Computed values

Cu₂CdSnSe₃S (Cm, monoclinic); PET-OMat-S (machine-learned potential); energy of formation -0.4 eV per atom
WIr₂Co (Cmcm, orthorhombic); PBEsol; energy of formation -0.3 eV per atom
MnGe₂O₆ (P4₂/mnm, tetragonal); r2SCAN+U; energy of formation -1.9 eV per atom
Sr₄N₂AtBr (R3̄m, rhombohedral); r2SCAN+rVV10; energy of formation -1.4 eV per atom
B2 LuZn (Pm3̄m, cubic); r2SCAN; energy of formation -0.4 eV per atom
Nb15CrMn16 (Fm-3m), no spin; r2SCAN; energy of formation 0.1 eV per atom
Ba3Pt7Al2 (R-3m); r2SCAN; energy of formation -1.0 eV per atom
Co₂SnSb (P6̄m2, hexagonal); r2SCAN; energy of formation 0.0 eV per atom
Ti₂W₃C₅ (Amm2, orthorhombic); PBEsol; energy of formation -0.2 eV per atom
Ba5Sb5As2 (C2/m); r2SCAN+rVV10; energy of formation -1.0 eV per atom
Ni6AlTe2 (I4mm); r2SCAN; energy of formation -0.3 eV per atom
ZnBiBr (Cmcm, orthorhombic); PBEsol (remark: doubtful: it includes the strain energy of another functional's geometry); energy of formation -0.4 eV per atom
NdHg (Pm3̄m, cubic); SevenNet-0 (machine-learned potential); energy of formation -0.5 eV per atom
ZnY₂Sc (P4/mmm, tetragonal); HSE06; energy of formation -0.1 eV per atom
Cs₃Na₂SnP₃ (Cmce, orthorhombic); r2SCAN+rVV10; energy of formation -0.6 eV per atom
BaIn₃Ge₂ (C2/m, monoclinic); r2SCAN; energy of formation -0.3 eV per atom